AMSET (on r2SCAN's bands) gives GaAlN2 (Pmn21) (wavelength: 248, thickness: 2000, diameter: 50, bias: 3, gap: HSE06, bands: semilocal, shift: 0.74) (remark: with an input set by hand) a μe in the photodiode of 1116.2 cm² V⁻¹ s⁻¹.